DFT results

Q: What does r2SCAN give for tetragonal CuYP2 (P4/nmm, No. 129)?
A: The EFG tensor eigenvalue Vzz for Y is 1.18 ×10²¹ V/m², the quadrupole asymmetry parameter for yttrium is 0.00, the EFG tensor eigenvalue Vzz for Cu is 0.97 ×10²¹ V/m², the quadrupole asymmetry parameter for copper is 0.00, the magnitude of the Cu quadrupole coupling constant is 5.15 MHz and the highest Cu NQR frequency is 2.57 MHz.